First-principles data

Q: What does r2SCAN+U give for Y2CoPdO6 in P21/c, No. 14?
A: The hydrostatic pressure coefficient of the energy gap is -2.5 meV/GPa, the computed band gap volume deformation potential is 0.46 eV, the computed direct-gap volume deformation potential aV is -0.59 eV, the volume dependence of the magnetic moment, ∂ln m/∂ln V is 0.07 and the bulk modulus −V(∂P/∂V) is 181 GPa.